Calculated properties

Compound; Symmetry; Case; Theory; Remark; Result; experimental value
Mo₂CuGa₅; P-4m2, no. 115; -; DFT (r2SCAN); -; (ρλ)_max (worst transport axis) 229 ×10⁻¹⁶ Ω m²; -
ZnMn₂Se₄; Fd-3m, no. 227; -; DFT (r2SCAN); -; bulk elastic modulus 68 GPa; -
NaBaAgSnSe₄; I-4, no. 82; -; r2SCAN+rVV10; -; ΔE(VB1–VB2) 1.06 eV; -
GeSiS₄; I-4, no. 82; -; DFT (r2SCAN); -; "lattice thermal conductivity along the a axis at room temperature from the Boltzmann transport equation with r2SCAN 8.28 W/(m K); lattice thermal conductivity along the b axis at room temperature (BTE, r2SCAN) 8.28 W/(m K); lattice thermal conductivity along [001] at room temperature obtained by solving the BTE with r2SCAN force constants 11.09 W/(m K); κ-weighted median phonon MFP (r2SCAN, BTE, 300 K) 49.5 nm; isotopically pure average lattice thermal conductivity at room temperature (r2SCAN, BTE) 9.42 W/(m K); four-phonon scattering rate of heat-carrying phonons normalized to their total rate at room temperature (Boltzmann equation, r2SCAN functional) 10.4 %"; -
Nb₆CoAs₂; P-62m, no. 189; -; DFT (r2SCAN); -; volume 16.5 Å^3/atom; -
Sc₂TiCo₅B₂; P4/mbm, no. 127; -; r2SCAN+rVV10; -; "G 127 GPa; E-modulus 309 GPa"; -
SrHfSi2O7; P21/c; -; DFT (r2SCAN); -; bulk elastic modulus 111 GPa; -
C; Fd-3m; -; hybrid DFT (HSE06); -; "theoretical minimum direct band gap 7.03 eV; mass per unit volume 3.58 g cm⁻³; E_compound − E_competing phases 63 meV/atom"; smallest direct gap = 7.02 eV (diamond, single crystal, 295 K, reflectance), density = 3.5 g/cm³ (diamond, 300 K)
SrCaHfTiO₆; F-43m, no. 216; -; r2SCAN+SOC; -; "SO split-off energy 0.018 eV; SOC-induced valence-band spin splitting 0.00 meV; split-off gap in the conduction band 0.081 eV; conduction-band spin splitting Δ_c 0.00 meV"; -
CuAuIn₂S₄; Fmm2, no. 42; -; DFT (r2SCAN); -; ΔE(VB1–VB2) 0.07 eV; -
TiNb2Ir3; Cmmm; -; DFT (r2SCAN); -; "lightness in the CIE L*a*b* color space 80; a* -1; CIE b* -4; colour coordinate C* (CIELAB) 4"; -
SrSbF₇; P-1, no. 2; absolute temperature 300 K; DFT (r2SCAN); -; "lattice component of thermal conductivity (κ_l) 0.97 W/(m K); κ_L (isotopically pure) 0.97 W/(m K); lattice thermal conductivity at a crystallite size of 100 nm 0.88 W/(m K); lattice contribution to the thermal diffusivity 0.42 mm²/s; constant-volume heat capacity 2.31 MJ/(m³ K); anharmonic linewidth/frequency (heat-capacity-weighted, %) 5.7"; -
Ca4ZnIn2; R-3m; -; DFT (r2SCAN); -; "Fermi-level DOS projected onto Ca 3d orbitals (per eV per Ca atom) 0.48; Fermi-level DOS projected onto Zn 3d orbitals (per eV per Zn atom) 0.014; Fermi-level DOS projected onto In 5s orbitals (per eV per In atom) 0.006; Fermi-level DOS projected onto In 5p orbitals (per eV per In atom) 1.53"; -
Ti4CuO2; Cmcm; -; phonons alone in r2SCAN, at 300 K; -; "electronic mean free path ℓ at room temperature from r²SCAN, with any spin–orbit coupling correction included 2.3 nm; phonon-limited electrical resistivity at room temperature 74.05 micro-ohm cm"; -
Fr₂AmCl₆; I4/mmm, no. 139; -; r2SCAN+rVV10; -; "closest Am–Cl contact distance 2.58 angstrom; closest Fr–Cl contact distance 3.73 angstrom"; -
Ba₂Fe₂Zn₂GeAs₃; Pm, no. 6; -; DFT (r2SCAN); -; formation energy per atom -0.62 eV per atom; -
YZn₃As₃; P6₃/mmc, no. 194; -; r2SCAN shifted to the HSE06 gap; -; "ordinary refractive index at 589 nm 4.28; index of refraction for c-polarized light (589 nm) 4.77"; -
double perovskite Na₂LiAlH₆ (111); -; -; DFT (r2SCAN); -; surface ionization energy 3.98 eV; -
Li₃NdSb₂; P-3m1, no. 164; holes; r2SCAN+SOC; The undoped crystal's own electrons and holes change the coefficient by 10 μV/K or more up to 10¹⁹ per cm³ at 300 K, up to 10²⁰ at 600 K and up to 10²⁰ at 900 K, and the second set's often at heavier doping and lower temperature too. Those values, of which some even have their sign reversed, hang on the overlap, and on giving electrons and holes the same relaxation time. r2SCAN can close a real gap. In the DFT code and without spin-orbit coupling, HSE06 gives these bands a gap of 0.07 eV; "Seebeck coefficient at room temperature and a carrier concentration of 1e+18 cm⁻³ -37 μV/K; Seebeck coefficient at room temperature and a carrier concentration of 1e+19 cm⁻³ -29 μV/K; Seebeck coefficient at room temperature and a carrier concentration of 1e+20 cm⁻³ 48 μV/K; Seebeck coefficient at room temperature and a carrier concentration of 1e+21 cm⁻³ 21 μV/K"; -
Sr8IrGa2; C2/m; -; DFT (r2SCAN); -; "mean Bader effective charge Q_B of Sr 1.06 e; mean Bader effective charge Q_B of Ir -3.26 e; mean Bader effective charge Q_B of Ga -2.63 e"; -
LiLa2CuO2S2; P-4m2; -; DFT (r2SCAN); -; "energy above the hull (EAH) 0.0 meV/atom; crystal binding energy relative to isolated atoms 5.62 eV per atom; mass per unit volume 5.39 g cm⁻³"; -
LaBiSb; Cmcm, no. 63; -; r2SCAN+rVV10; -; "ε″ (interband, 0.5 eV) 37; ε″ (interband, 0.75 eV) 29; ε″ (interband, 1 eV) 18; ε″ (interband, 1.25 eV) 14; ε″ (interband, 1.5 eV) 13; ε″ (interband, 2 eV) 18"; -
Nb2Se2S; P21/m; -; DFT (r2SCAN); metallic, and in good metals electrons carry most of the heat; "electronic thermal conductivity at room temperature from the Wiedemann–Franz law (PBEsol) 3.1 W/(m K); Pugh's ratio B/G 1.61; P-wave velocity V_P 4.77 km/s; transverse speed of sound 2.78 km/s; Debye sound velocity v_D 3.09 km/s; Debye characteristic temperature 339 K; theoretical minimum κ_L 0.78 W/(m K)"; -
Al₃TeSe₂; C2/m, no. 12; using the Ga₃TeSe₂ cell parameters; TASK; -; theoretical bandgap energy 2.42 eV; -
ErNi₄Cd; F-43m, no. 216; -; DFT (r2SCAN); -; "relative increase in electrical resistivity with temperature at room temperature 0.37 % per K; resistivity ρ at T = 77 K 1.7 micro-ohm cm; resistivity of a 8 nm nanowire along the most favorable of the three axes at room temperature 31 micro-ohm cm; current-weighted electron mean free path at room temperature 11 nm; Drude relaxation time at room temperature 29 fs; electronic thermal conductivity κ_e at room temperature estimated using the Wiedemann-Franz law 61 W/(m K)"; -
SnV₃Cl₈; R-3m, no. 166; -; r2SCAN+U+rVV10 shifted to the HSE06 gap; -; "ordinary refractive index at 589 nm 2.03; index of refraction for c-polarized light (589 nm) 1.93"; -
platinum sesquisulfide (Pt₂S₃); R-3m, no. 166; -; r2SCAN+rVV10; -; "D(E_F) with spin-orbit interaction 0.20 per eV per atom; cohesive energy E_c including the spin-orbit interaction 4.46 eV per atom"; -
CeCu₂NpO₂S₂; P4mm, no. 99; -; DFT (r2SCAN); -; "Np 6d orbital occupancy per atom 1.4; mean energy of the filled neptunium 6d states measured from the valence band edge -5.30 eV; Np 5f orbital occupancy per atom 4.2; mean energy of the filled neptunium 5f states measured from the valence band edge -0.73 eV; O 2p orbital occupancy per atom 4.7; mean energy of the filled oxygen 2p states measured from the valence band edge -5.08 eV"; -
lanthanum copper oxytelluride (LaCuOTe); P4/nmm, no. 129; electrons; r2SCAN+SOC; -; "Seebeck coefficient at 900 K and a carrier concentration of 1e+18 cm⁻³ -602 μV/K; Seebeck coefficient at 900 K and a carrier concentration of 1e+19 cm⁻³ -406 μV/K; Seebeck coefficient at 900 K and a carrier concentration of 1e+20 cm⁻³ -227 μV/K; Seebeck coefficient at 900 K and a carrier concentration of 1e+21 cm⁻³ -133 μV/K"; -
Sc₄FeAl₃; Im-3m, no. 229; -; the RPA on formation and cohesion (on r2SCAN's orbitals); -; "RPA energy of formation ΔE_f -0.37 eV per atom; RPA atomization energy per atom 4.07 eV per atom"; -
Sc3GaN4; Pmmn; -; DFT-PBEsol; -; volume 10.7 Å^3/atom; -
Tb₅CuBi₃; P-62m, no. 189; -; r2SCAN+rVV10; -; "G 30.4 GPa; E-modulus 79.5 GPa; Poisson coefficient 0.31; mass per unit volume 10.4 g cm⁻³; incompressibility K 68.5 GPa; universal anisotropic index 0.24"; -